{"compound": "Na2CaZrF8 (sodium calcium zirconium fluoride)", "space_group": "I-4", "method": "PBE0", "calculated energy gap [eV]": 9.33}
{"compound": "marcasite FeTe2", "space_group": "Pnnm", "system": "(010) surface, 15.4 Å film", "method": "PW91", "remark": "doubtful", "mean density of states in a window of roughly ±0.2 eV centred on E_F [states/eV per atom]": 0.574}
{"compound": "Lu2Mn3Ir", "space_group": "P63/mmc", "method": "r²SCAN", "density ρ [g cm⁻³]": 11.09, "formation energy with respect to competing phases [meV/atom]": 3, "atomization energy per atom [eV per atom]": 4.68, "DOS at E_F [per eV per atom]": 0.75}
{"compound": "Cs2BeCrCl6 (cesium beryllium chromium chloride)", "space_group": "P-1", "method": "r²SCAN+rVV10", "volume per atom [Å3/atom]": 27.6}
{"compound": "Tl4VBr6 (thallium vanadium bromide)", "space_group": "Im-3m", "method": "r²SCAN+U+rVV10", "max. atomic moment [Bohr magnetons]": 2.60, "net magnetization [T]": 0.00, "energy of the lowest non-ferromagnetic order relative to the ferromagnetic state [meV per magnetic atom]": -1}
{"compound": "Ga3PAs2", "space_group": "P3m1", "system": "ordered P3m1 structure with 17% unlike-atom pairs", "method": "HSE06@PBE", "calculated minimum vertical band gap [eV]": 1.351}
{"compound": "Cs2CuBi", "space_group": "Cmcm", "method": "r²SCAN+rVV10", "density ρ [g cm⁻³]": 5.47, "formation energy with respect to competing phases [meV/atom]": 96, "atomization energy per atom [eV per atom]": 2.38}
{"compound": "chalcopyrite lithium aluminum ditelluride", "method": "HSE06", "net spin moment [μB/atom]": 0.00}